Sc9W11Ge4Si12 in Pm, element: Ge by r2SCAN, harmonic, at constant volume → r2SCAN harmonic phonon heat capacity at 298 K 792 J/(mol K)
HgBr₂ in R3̄m, rhombohedral by r2SCAN+rVV10, harmonic, at constant volume → r2SCAN harmonic phonon heat capacity at 298 K 73.5 J/(mol K) [expt.: HgBr2 (Cmc21): heat capacity = 75 J/(mol K)]